Simulation summary

With r2SCAN+U, we obtain for Ba2CuO2F2 [I4/mmm] a formation energy from the elements of -2.8 eV/atom.
With r2SCAN+rVV10 shifted to the HSE06 gap, we obtain for Rb2MgZr2Se6 [C2/m] a refractive index at 589 nm normal to the ab plane of 2.53, an a-axis refractive index at 589 nm of 3.08 and a refractive index n along [010] at λ = 589 nm of 3.11.